Simulation summary

r²SCAN, harmonic run on UNi₄P₂ [No. 136] finished: highest frequency in the r²SCAN phonon dispersion = 372 cm⁻¹, lowest r2SCAN phonon frequency at zone-boundary points q = G/2 (negative if imaginary) = 65 cm⁻¹, first phonon band gap edge ratio from r2SCAN (upper/lower, 1 when there is no gap) = 1.09, CV per unit volume at 298 K (r²SCAN, harmonic) = 2.942 MJ/(m³·K)